{"compound": "Na4PbCl6", "space_group": "#63", "method": "r2SCAN shifted to the HSE06 gap + spin-orbit coupling", "direct absorption edge (α = 1 μm⁻¹) [eV]": 4.50, "calculated optical absorption onset relative to Eg [eV]": 0.15, "direct absorption edge (α = 10 μm⁻¹) [eV]": 4.54, "optical absorption coefficient for vertical transitions at a wavelength of 589 nm [per μm]": 0.00, "ideal PCE at 0.5 μm absorber thickness (direct transitions only) [%]": 0.0}
{"compound": "SrMgB2O5", "space_group": "#14", "system": "vacancy on the B sublattice, site 4e at 0.18 0.09 0.43", "method": "r2SCAN with HSE06 band edges", "(2+/+) level relative to the valence band maximum [eV]": 0.50, "(2+/+) level's depth below the conduction band minimum [eV]": 6.12, "(+/0) level relative to the valence band maximum [eV]": 1.74, "(+/0) level's depth below the conduction band minimum [eV]": 4.88, "(0/−) level relative to the valence band maximum [eV]": 2.60, "(0/−) level's depth below the conduction band minimum [eV]": 4.03}
{"compound": "Zr6Cu16Al7 (111) surface", "space_group": "#225", "method": "r2SCAN", "surface energy [J/m²]": 2.01}
{"compound": "Pd3AgTe", "space_group": "P21/m", "system": "(010) surface, 4.7 Å film", "method": "HISS", "calculated Eg [eV]": 0.00}
{"compound": "amorphous Ga0.9Ti0.1O1.55 on GaN", "method": "r2SCAN with hybrid band edges", "remark": "a learned potential made the glass", "valence band offset (barrier for holes) [eV]": 1.129}
{"compound": "Hf3Ni2Si3Ge", "space_group": "#8", "method": "HSE06", "formation energy from the elements [eV per atom]": -0.78}
{"compound": "Cs4RbKSb2", "space_group": "#187", "method": "r2SCAN + spin-orbit coupling", "r2SCAN band gap with spin-orbit coupling [eV]": 0.49}
{"compound": "MgBe2SeS2", "space_group": "Cc", "method": "HSE06", "calculated Eg [eV]": 3.80}
{"compound": "SbSiSe3 (10-14) surface", "space_group": "#148", "system": "outermost layer Se, subsurface Se, Sb and Si", "method": "r2SCAN+rVV10", "calculated surface band gap [eV]": 0.73}
{"compound": "Ta2Pd3Se8", "space_group": "#55", "system": "temperature: 600, carriers: electrons, doping: 19", "method": "AMSET, without screening, in r2SCAN with spin-orbit coupling", "electron mobility at 600 K (AMSET) [cm²/Vs]": 70, "Seebeck coefficient calculated with AMSET at 600 K and an electron concentration of 10¹⁹ cm⁻³ [μV/K]": -421, "peak n-type thermoelectric power factor S²σ at 600 K from AMSET [μW/(cm K²)]": 34.3}
{"compound": "cubic rubidium hexafluorotitanate", "space_group": "#225", "method": "r2SCAN shifted to the HSE06 gap", "direct absorption edge (α = 10 μm⁻¹) [eV]": 7.63, "optical absorption coefficient for vertical transitions at a wavelength of 589 nm [per μm]": 0.00, "ideal PCE at 0.5 μm absorber thickness (direct transitions only) [%]": 0.0}
{"compound": "CoAu3", "space_group": "R-3m", "method": "PET-OMat-S (machine-learned potential)", "frequency of the lowest Γ-point optical mode (negative values denote imaginary frequencies) [cm⁻¹]": 36.67}
{"compound": "MgPd5Al4", "space_group": "#123", "method": "OFR2", "density of states N(E) averaged over approximately EF ± 0.2 eV [states/eV per atom]": 0.338}
{"compound": "NaAg2TlSe2", "space_group": "P-3m1", "method": "PBEsol", "formation energy from the elements [eV per atom]": -0.38}
{"compound": "Sr5CrN5", "space_group": "#12", "method": "r2SCAN+rVV10", "theoretical density [g/cm^3]": 4.02, "E_hull (compound itself excluded from the hull) [meV/atom]": 5, "cohesive energy (E_coh) [eV per atom]": 4.43}
{"compound": "Sc4V2Ge3C3", "space_group": "#15", "method": "r2SCAN", "EFG tensor eigenvalue Vzz for V [×10²¹ V/m²]": 3.51, "V quadrupolar asymmetry parameter ηQ": 0.65, "size of the V NMR quadrupolar coupling CQ [MHz]": 4.42, "highest-frequency V NQR line [MHz]": 0.905}